Computed values

Crystal, Space group, System, Functional, Remark, Result
Cu2Al5, I4/mmm, (100) in-plane biaxial strain of -2.25%, SevenNet-0 (machine-learned potential), -, ΔE vs. the undeformed cell 3.398 meV per atom; average in-plane stress (σxx + σyy)/2 (tensile > 0) -1.622 GPa
CaAuSb, P63mc, (10-10) in-plane biaxial strain of +0.8%, PET-OMat-S (machine-learned potential), -, ΔE vs. the undeformed cell 0.675 meV per atom; average in-plane stress (σxx + σyy)/2 (tensile > 0) 0.537 GPa
stannous oxide, Pmn21, shear strain of +1.5% between the [100] and [010] directions, DFT (LDA), -, ΔE vs. the undeformed cell 0.089 meV per atom; τ 0.103 GPa
Cs2Cd2SSe2, C2/m, (100) in-plane biaxial strain of +1%, SevenNet-0+D3(BJ) (machine-learned potential), -, ΔE vs. the undeformed cell 0.696 meV per atom; average in-plane stress (σxx + σyy)/2 (tensile > 0) 0.330 GPa
zinc metagermanate ilmenite, -, "(0001) in-plane biaxial strain of +2.4%, no out-of-plane cell relaxation", DFT-PBEsol, -, ΔE vs. the undeformed cell 17.39 meV per atom; average in-plane stress (σxx + σyy)/2 (tensile > 0) 11.10 GPa
Sc3Hf2ZrRu3Ir3, Imm2, "(010) in-plane biaxial strain of -2.25%, no out-of-plane cell relaxation", MACE-MPA-0 (machine-learned potential), -, ΔE vs. the undeformed cell 23.82 meV per atom; average in-plane stress (σxx + σyy)/2 (tensile > 0) -10.60 GPa
PdCu2, C2/m, -1.2% uniaxial strain along [100], MACE-MPA-0 (machine-learned potential), -, ΔE vs. the undeformed cell 0.524 meV per atom; applied uniaxial stress (σ > 0 for tension) -1.005 GPa
Ag2O3, Fdd2, -1.5% uniaxial strain along [001], vdW-DF2, -, ΔE vs. the undeformed cell 0.330 meV per atom; applied uniaxial stress (σ > 0 for tension) -0.509 GPa
Ge5Si, I-4m2, (001) in-plane biaxial strain of +1.6%, Tersoff (force field), -, ΔE vs. the undeformed cell 5.259 meV per atom; average in-plane stress (σxx + σyy)/2 (tensile > 0) 2.340 GPa
Hf2GeS4Se2, Cm, "uniaxial [010] strain of -1.5%, laterally clamped", rVV10, -, ΔE vs. the undeformed cell 2.087 meV per atom; applied uniaxial stress (σ > 0 for tension) -1.895 GPa
Sr2RhCoSi2, P-4m2, (001) in-plane biaxial strain of +2.4%, DFT (r2SCAN), doubtful, ΔE vs. the undeformed cell 12.04 meV per atom
Al2In2N2PAs, Pmm2, (100) in-plane biaxial strain of +1%, MACE-MPA-0 (machine-learned potential), doubtful: it relaxed to a cell whose proportions differ from the given one's by over 8%, ΔE vs. the undeformed cell 1.373 meV per atom; average in-plane stress (σxx + σyy)/2 (tensile > 0) 1.243 GPa
AuSn2Sb, R-3m, (0001) in-plane biaxial strain of +2%, PET-OMAD-S (machine-learned potential), -, ΔE vs. the undeformed cell 3.216 meV per atom; average in-plane stress (σxx + σyy)/2 (tensile > 0) 0.926 GPa
TiAu4, I4/m, -1.5% uniaxial strain along [100], MACE-MPA-0 (machine-learned potential), -, ΔE vs. the undeformed cell 0.972 meV per atom; applied uniaxial stress (σ > 0 for tension) -1.180 GPa
GaAlAsSb, Pmm2, -1.6% biaxial strain in the (001) plane, DFT-PBEsol, -, ΔE vs. the undeformed cell 4.063 meV per atom; average in-plane stress (σxx + σyy)/2 (tensile > 0) -1.601 GPa
BaCaMgTe3, Cmcm, (100) in-plane biaxial strain of -1.5%, PET-OMat-S (machine-learned potential), -, ΔE vs. the undeformed cell 2.010 meV per atom; average in-plane stress (σxx + σyy)/2 (tensile > 0) -0.624 GPa
InGa2N3, Imm2, (100) in-plane biaxial strain of +2%, GFN1-xTB (tight binding), -, ΔE vs. the undeformed cell 6.118 meV per atom; average in-plane stress (σxx + σyy)/2 (tensile > 0) 3.394 GPa
BaScLiSSe2, Cmcm, "+2% biaxial strain in the (100) plane, other dimensions held", DFT-PBEsol, -, ΔE vs. the undeformed cell 6.926 meV per atom; average in-plane stress (σxx + σyy)/2 (tensile > 0) 2.347 GPa
Sc2CF2, R-3m, (0001) in-plane biaxial strain of +1.5%, r²SCAN+D3(BJ), -, ΔE vs. the undeformed cell 5.639 meV per atom; average in-plane stress (σxx + σyy)/2 (tensile > 0) 4.559 GPa
Rh7Ga, Fm-3m, +0.8% strain applied along the [001] axis, GFN1-xTB (tight binding), -, ΔE vs. the undeformed cell 0.648 meV per atom; applied uniaxial stress (σ > 0 for tension) 1.433 GPa
gamma-InSe, R3m, +4.5% shear strain between [1-100] and [0001], PBEsol+D3, -, ΔE vs. the undeformed cell 2.723 meV per atom; τ 0.707 GPa
NiAs-type magnesium telluride, -, (0001) in-plane biaxial strain of +0.5%, AM05, -, ΔE vs. the undeformed cell 0.389 meV per atom; average in-plane stress (σxx + σyy)/2 (tensile > 0) 0.493 GPa
molybdenum diarsenide, C2/m, (010) in-plane biaxial strain of -2%, PET-MAD-S 1.6 (machine-learned potential), -, ΔE vs. the undeformed cell 11.00 meV per atom; average in-plane stress (σxx + σyy)/2 (tensile > 0) -5.458 GPa
AcHgO6I, P312, "(0001) in-plane biaxial strain of +3%, no out-of-plane cell relaxation", MACE-MPA-0 (machine-learned potential), -, ΔE vs. the undeformed cell 22.18 meV per atom; average in-plane stress (σxx + σyy)/2 (tensile > 0) 6.833 GPa